Compound	Symmetry	System	Method	ΔE for the lowest-energy site swap of two unlike atoms [eV]
LuMn4Sc3Si4	Pm	-	r²SCAN	0.00
CoNi2	P-3m1	elements: metals	r²SCAN	-0.01
Al2Ga2Mn3	C2/m	-	r²SCAN	0.04
KHoTe2	R-3m	-	r2SCAN+rVV10	2.48
InS4Sc2	Fd-3m	-	r²SCAN	1.09
Li2CdGeS4	Pmn21	-	r²SCAN	0.28
Bi8Te3	R-3m	-	r²SCAN	0.14
As4Ca4Sn	P212121	elements: metals	r²SCAN	1.06
CaMg2N2	P-3m1	-	r²SCAN	2.06
sulvanite-type Cu3Te4V	-	elements: metals	r2SCAN+rVV10	2.25